## Co4Ir (space group I4/m, tetragonal)
DFT (r2SCAN) results
11 component of the elastic stiffness tensor in Voigt notation: 329 GPa
12 component of the elastic stiffness tensor in Voigt notation: 149 GPa
13 component of the elastic stiffness tensor in Voigt notation: 180 GPa
33 component of the elastic stiffness tensor in Voigt notation: 283 GPa
44 component of the elastic stiffness tensor in Voigt notation: 154 GPa
66 component of the elastic stiffness tensor in Voigt notation: 115 GPa